Simulation summary

According to r2SCAN+rVV10, amorphous C44H34Si22 at 2.087 g/cm³ (remark: a learned potential made the glass) has an E of 132.840 GPa, a mean bond length of 1.815 angstrom, a ΔEf of 0.106 eV per atom and a P of 0.595 GPa. At the HSE06 hybrid DFT level, substitutional aluminum on the zinc site in double perovskite La₂ZnPtO₆ shows a (+1/0) level relative to the valence band maximum of 2.45 eV, a (+1/0) level's depth below the conduction band minimum of 0.90 eV, a (0/-1) level relative to the valence band maximum of 2.59 eV and a (0/-1) level's depth below the conduction band minimum of 0.75 eV. At the r2SCAN meta-GGA level, IrZnBi in I4/mmm shows an ε′(633 nm) of -4.7 and an imaginary part of the relative permittivity at 633 nm of 28. At the r2SCAN meta-GGA level, BaHfSi3O9 in P-6c2 (at 600 K) shows a lattice heat conductivity of 1.6 W m-1 K-1, a lattice thermal conductivity κ_pure of isotopically pure material of 1.6 W m-1 K-1, a polycrystalline lattice thermal conductivity (100 nm grain size) of 1.4 W m-1 K-1, a phonon thermal diffusivity Dph of 0.62 mm²/s, an isochoric heat capacity Cv of 2.54 MJ/(m³ K) and a heat-capacity-weighted anharmonic linewidth-to-frequency ratio in percent of 4.0. At the r2SCAN meta-GGA level, HfAuGa₂ in #123 shows a compression modulus of 132 GPa. According to r2SCAN meta-GGA, Nb₅Si₃ in #140 has an EPC constant λ of 0.31, a proportion of the total e-ph coupling strength λ carried by the three lowest-lying branches of 7 %, a Tc of 0.00 K, an anisotropic superconducting transition temperature of 0.00 K, a phonon-enhanced Sommerfeld coefficient of 8.9 mJ/(K² mol of formula units) and a N_↑(EF) + N_↓(EF) of 0.36 per eV per atom. According to r2SCAN50, the neutral selenium vacancy (next to 2 Ba, 1 Ca and 3 Sr) in BaSr₂CaSe₄ in #10 (calculated in a cell of 32 atoms) has a theoretical widest band gap in the vicinity of the Fermi level of 2.731 eV, a theoretical E_LUMO − E_HOMO of 2.505 eV, a total magnetization of the cell of 0.000 Bohr magnetons and a maximum local spin moment of 0.041 Bohr magnetons. According to r2SCAN+U, Y₂NiTiO₆ in #14 has a vibrational free energy at 50 K of 64 meV/atom, a vibrational free energy at 100 K of 63 meV/atom, a vibrational free energy at 200 K of 55 meV/atom, a vibrational free energy at 298 K of 39 meV/atom, a vibrational free energy at 600 K of -45 meV/atom and a vibrational free energy at 1000 K of -213 meV/atom. At the HSE06 hybrid DFT level, BaLuP2O8 in P-3m1 (-1% biaxial strain in the (0001) plane) shows a theoretical energy gap of 0.00 eV. At the r2SCAN+rVV10 level, the (111) facet of Zr₃Si₂ in #127 shows a surface energy of 2.29 J m-2. According to r2SCAN meta-GGA, Sc6CoRh5 in Cmmm has a compression modulus of 141 GPa. According to r2SCAN meta-GGA, YAuIn₅ in #123 has a 4d orbital population per Y atom (occupied states) of 2.3, a barycentre of the filled part of the Y 4d band referenced to the Fermi energy of -2.60 eV, a 5d orbital population per Au atom (occupied states) of 9.5, a barycentre of the filled part of the Au 5d band referenced to the Fermi energy of -5.65 eV, a 5s orbital population per In atom (occupied states) of 1.2 and a barycentre of the filled part of the In 5s band referenced to the Fermi energy of -5.75 eV. According to r2SCAN meta-GGA, a defect pair of substitutional yttrium on the calcium site and a hydrogen interstitial defect in CaF₂ in #225 (remark: the host may rearrange around Y_Ca–H_i(-2); the host may rearrange around Y_Ca(-1)) has an association energy ((Y_Ca-Hᵢ)′′ formed from Y_Ca′ + Hᵢ′, isolated defects minus complex) of -0.03 eV. At the r2SCAN+rVV10 level, Pd2Bi3 in R-3c shows a zz component of the Pd electric-field-gradient tensor in its principal axis system of -2.99 ×10²¹ V/m², an asymmetry parameter of the electric field gradient at Pd of 0.00, an absolute value of the nuclear quadrupole coupling constant of palladium of 47.6 MHz, a highest ν_NQR(Pd) of 14.3 MHz, a zz component of the Bi electric-field-gradient tensor in its principal axis system of 31.1 ×10²¹ V/m² and an asymmetry parameter of the electric field gradient at Bi of 0.55. At the r2SCAN+rVV10 level, GdSb (100) deposited on 4H SiC (0001)A (remark: this method failed a lab check: work of separation) shows an interfacial work of separation of 1.93 J m-2. At the ensemble Monte Carlo (on r2SCAN's valleys corrected by HSE06) level, MgZnO₂ in #187 shows an electron peak velocity v_peak of 2.56 10⁷ cm/s, a field required for 90% of maximum electron velocity of 370 kV/cm, an electron mobility parallel to the electric field (Monte Carlo) of 200 cm²/(V s), a mean electron energy ⟨E⟩ (F = 300 kV/cm) of 0.147 eV, an average electron velocity over the first 50 nm at 300 kV/cm of 1.83 10⁷ cm/s and an electron drift velocity vd at E = 300 kV/cm of 1.94 10⁷ cm/s.